crystal & symmetry & system & functional & remark & result & experimental value \\
\hline
scheelite-type praseodymium(III) arsenate (PrAsO4) & - & - & DFT-r2SCAN & - & constant-volume heat capacity at 50 K 16.8 J/(mol K); constant-volume heat capacity at 100 K 48.6 J/(mol K); constant-volume heat capacity at 200 K 88.8 J/(mol K); constant-volume heat capacity at 298 K 110.4 J/(mol K); constant-volume heat capacity at 600 K 136.2 J/(mol K); constant-volume heat capacity at 1000 K 144.6 J/(mol K) & - \\
Pd6CuIn3 & P21/m & - & DFT-r2SCAN & - & energy above the ground-state hull 58 meV/atom; atomization energy per atom 4.03 eV atom⁻¹; DOS at E$_F$ 0.31 per eV per atom; unenhanced Sommerfeld coefficient γ 7.4 mJ/(mol K²); ρ 10.85 g/cc & - \\
Cs2BiTe3 & Cmcm & - & r²SCAN+rVV10 & - & energy above the ground-state hull 89 meV/atom; atomization energy per atom 2.71 eV atom⁻¹; DOS at E$_F$ 0.11 per eV per atom; unenhanced Sommerfeld coefficient γ 1.56 mJ/(mol K²); ρ 5.18 g/cc; ΔH$_f$ (incl. SOC) -0.746 eV atom⁻¹ & - \\
Ca4AgAuN2 & Amm2 & - & DFT-r2SCAN & - & energy above the ground-state hull 0.0 meV/atom; atomization energy per atom 3.85 eV atom⁻¹; DOS at E$_F$ 0.05 per eV per atom; unenhanced Sommerfeld coefficient γ 0.88 mJ/(mol K²); ρ 5.15 g/cc; ΔH$_f$ (incl. SOC) -0.814 eV atom⁻¹ & - \\
TaNbWMo & P4mm & - & DFT-r2SCAN & - & energy above the ground-state hull 15 meV/atom; atomization energy per atom 7.11 eV atom⁻¹; DOS at E$_F$ 0.57 per eV per atom; unenhanced Sommerfeld coefficient γ 5.40 mJ/(mol K²); ρ 13.75 g/cc; ΔH$_f$ (incl. SOC) -0.114 eV atom⁻¹ & TaNbWMo (bcc, Im-3m): density 13.7 g/cm³ \\
rhombohedral MnAlCr$_2$Se$_6$ & No. 146 & - & DFT-r2SCAN & - & energy above the ground-state hull 93 meV/atom; atomization energy per atom 3.70 eV atom⁻¹; DOS at E$_F$ 0.33 per eV per atom; unenhanced Sommerfeld coefficient γ 7.7 mJ/(mol K²); ρ 5.35 g/cc & - \\
Mg3ZnO4 & P4/mmm & - & DFT-r2SCAN & - & phonon entropy at 50 K 2.4 J/(mol K); phonon entropy at 100 K 17.6 J/(mol K); phonon entropy at 200 K 72.0 J/(mol K); phonon entropy at 298 K 126.4 J/(mol K); phonon entropy at 600 K 247.2 J/(mol K); phonon entropy at 1000 K 344.0 J/(mol K) & - \\
orthorhombic LaZr$_2$Sn & No. 63 & - & DFT-r2SCAN & - & energy above the ground-state hull 0.0 meV/atom; atomization energy per atom 5.16 eV atom⁻¹; DOS at E$_F$ 0.81 per eV per atom; unenhanced Sommerfeld coefficient γ 7.64 mJ/(mol K²); ρ 6.53 g/cc; ΔH$_f$ (incl. SOC) -0.516 eV atom⁻¹ & - \\
trigonal Ca$_3$Te$_2$S & No. 164 & - & r²SCAN+rVV10 & - & constant-volume heat capacity at 50 K 49.2 J/(mol K); constant-volume heat capacity at 100 K 102.6 J/(mol K); constant-volume heat capacity at 200 K 135.0 J/(mol K); constant-volume heat capacity at 298 K 142.8 J/(mol K); constant-volume heat capacity at 600 K 147.6 J/(mol K); constant-volume heat capacity at 1000 K 148.8 J/(mol K) & - \\
tetragonal TiTaSi & No. 129 & - & PBEsol+DMFT & - & electronic specific heat coefficient 4.680 mJ/(mol K²) & - \\
NbIr3 & Pm-3m & +1% uniaxial strain along [111] & PBEsol+DMFT & - & electronic specific heat coefficient 3.492 mJ/(mol K²) & - \\
(010) orthorhombic TiFeSi surface & No. 62 & 5.8 Å thick layer & PBEsol+DMFT & - & electronic specific heat coefficient 10.500 mJ/(mol K²) & - \\
tetragonal Hf$_4$FeZn & No. 124 & - & DFT-r2SCAN & - & energy above the ground-state hull 83 meV/atom; atomization energy per atom 5.35 eV atom⁻¹; DOS at E$_F$ 0.93 per eV per atom; unenhanced Sommerfeld coefficient γ 13.14 mJ/(mol K²); ρ 12.19 g/cc; ΔH$_f$ (incl. SOC) -0.088 eV atom⁻¹ & - \\
tetragonal FrCs$_8$ & No. 139 & - & DFT-r2SCAN & - & energy above the ground-state hull 0.0 meV/atom; DOS at E$_F$ 1.29 per eV per atom; unenhanced Sommerfeld coefficient γ 27.27 mJ/(mol K²); ρ 1.93 g/cc; ΔH$_f$ (incl. SOC) -0.003 eV atom⁻¹ & - \\
cubic TaCo$_2$ & No. 227 & (001) plane strained biaxially by -0.75% & PBEsol+DMFT & - & electronic specific heat coefficient 17.133 mJ/(mol K²) & - \\
Mg2RhSi & P63/mmc & - & PBEsol+DMFT & - & electronic specific heat coefficient 2.080 mJ/(mol K²) & - \\
monoclinic Ni$_3$Te$_2$Se$_4$ & No. 12 & - & PBEsol+DMFT & - & electronic specific heat coefficient 14.364 mJ/(mol K²) & - \\
orthorhombic Ti$_4$Mn$_2$Ge$_5$ & No. 72 & - & DFT-r2SCAN & - & energy above the ground-state hull 16 meV/atom; atomization energy per atom 4.60 eV atom⁻¹; DOS at E$_F$ 0.50 per eV per atom; unenhanced Sommerfeld coefficient γ 13.1 mJ/(mol K²); ρ 6.64 g/cc & - \\
tetragonal potassium hexachloroniobate(IV) (K$_2$NbCl$_6$) & No. 128 & - & r²SCAN+rVV10 & - & constant-volume heat capacity at 50 K 92.7 J/(mol K); constant-volume heat capacity at 100 K 155.7 J/(mol K); constant-volume heat capacity at 200 K 199.8 J/(mol K); constant-volume heat capacity at 298 K 212.4 J/(mol K); constant-volume heat capacity at 600 K 221.4 J/(mol K); constant-volume heat capacity at 1000 K 223.2 J/(mol K) & - \\
tetragonal ZrGeSb & No. 129 & - & r²SCAN, harmonic & - & high-to-low edge ratio of the lowest-lying vibrational band gap at the r2SCAN level (1 if no gap opens) 1; zero-point energy (ZPE) calculated with r2SCAN 27.9 meV/atom; entropy of lattice vibrations at 298 K at the r2SCAN level 104.1 J/(mol K) & - \\
CsHoCoSe3 & Cmcm & - & r²SCAN+rVV10 & - & constant-volume heat capacity at 50 K 66.6 J/(mol K); constant-volume heat capacity at 100 K 112.2 J/(mol K); constant-volume heat capacity at 200 K 138.0 J/(mol K); constant-volume heat capacity at 298 K 144.0 J/(mol K); constant-volume heat capacity at 600 K 148.2 J/(mol K); constant-volume heat capacity at 1000 K 149.4 J/(mol K) & - \\
tetragonal Rh$_2$CuAl$_3$ & No. 123 & - & DFT-r2SCAN & - & energy above the ground-state hull 32 meV/atom; atomization energy per atom 5.12 eV atom⁻¹; DOS at E$_F$ 0.22 per eV per atom; unenhanced Sommerfeld coefficient γ 3.06 mJ/(mol K²); ρ 7.39 g/cc & - \\
orthorhombic YGa$_4$ & No. 74 & - & DFT-r2SCAN & - & energy above the ground-state hull 41 meV/atom; atomization energy per atom 3.53 eV atom⁻¹; DOS at E$_F$ 0.34 per eV per atom; unenhanced Sommerfeld coefficient γ 4.00 mJ/(mol K²); ρ 6.53 g/cc & - \\
a-La$_{0.5}$Nb$_{0.5}$O$_2$ & - & - & r²SCAN+rVV10 & a learned potential made the glass & phonon entropy S$_{ph}$ (T = 300 K) 2.71 k_B per atom; zero-point vibrational energy 62.9 meV/atom & - \\
Ti4WCu3 & P4/mmm & -3% biaxial strain in the (100) plane & PBEsol+DMFT & - & electronic specific heat coefficient 38.688 mJ/(mol K²) & - \\
orthorhombic SrY$_2$AgAu$_2$In$_3$ & No. 38 & - & DFT-r2SCAN & - & energy above the ground-state hull 34 meV/atom; atomization energy per atom 3.69 eV atom⁻¹; DOS at E$_F$ 0.40 per eV per atom; unenhanced Sommerfeld coefficient γ 8.46 mJ/(mol K²); ρ 8.60 g/cc; ΔH$_f$ (incl. SOC) -0.712 eV atom⁻¹ & - \\
triclinic NiCu$_9$Au$_2$ & No. 2 & - & DFT-r2SCAN & - & energy above the ground-state hull 28 meV/atom; atomization energy per atom 3.88 eV atom⁻¹; DOS at E$_F$ 0.28 per eV per atom; unenhanced Sommerfeld coefficient γ 7.9 mJ/(mol K²); ρ 11.4 g/cc; ΔH$_f$ (incl. SOC) -0.009 eV atom⁻¹ & - \\
monoclinic ReCr$_5$ & No. 10 & - & PBEsol+DMFT & - & electronic specific heat coefficient 17.112 mJ/(mol K²) & - \\
rhombohedral Ti$_3$N & No. 167 & - & PBEsol+DMFT & - & electronic specific heat coefficient 9.744 mJ/(mol K²) & - \\
monoclinic Zr$_2$PdSb & No. 11 & - & DFT-r2SCAN & - & energy above the ground-state hull 93 meV/atom; atomization energy per atom 5.24 eV atom⁻¹; DOS at E$_F$ 0.65 per eV per atom; unenhanced Sommerfeld coefficient γ 6.16 mJ/(mol K²); ρ 8.04 g/cc; ΔH$_f$ (incl. SOC) -0.731 eV atom⁻¹ & - \\
cubic Ru$_3$Pt & No. 221 & - & PET-OMAD-S (machine-learned potential) & - & direction-averaged CLTE at 300 K 7.721 ×10⁻⁶ K⁻¹; Grüneisen constant γ at 300 K 2.507; heat capacity at 300 K under constant pressure 96.04 J/(mol K); entropy at 298.15 K 126.20 J/(mol K) & - \\
orthorhombic TlAc$_3$Se$_2$ & No. 71 & - & r²SCAN+rVV10 & - & energy above the ground-state hull 17 meV/atom; atomization energy per atom 4.83 eV atom⁻¹; DOS at E$_F$ 0.27 per eV per atom; unenhanced Sommerfeld coefficient γ 3.84 mJ/(mol K²); ρ 8.48 g/cc; ΔH$_f$ (incl. SOC) -1.646 eV atom⁻¹ & - \\